{"formula": "PdPr2BaO5", "sg": "P4/mbm", "xc": "DFT (r2SCAN)", "Fröhlich polaron constant α of conduction electrons": 5.04, "E_b (electron polaron) [meV]": 252, "effective LO phonon energy ħω_LO [meV]": 46}
{"formula": "pyrite-type MgSe2", "xc": "DFT (r2SCAN)", "Fröhlich polaron constant α of conduction electrons": 0.927, "E_b (electron polaron) [meV]": 34, "electron polaron mass [m0]": 0.82, "Fröhlich α (holes)": 1.16, "polaron binding energy for holes [meV]": 42, "h⁺ polaron eff. mass [m0]": 1.1}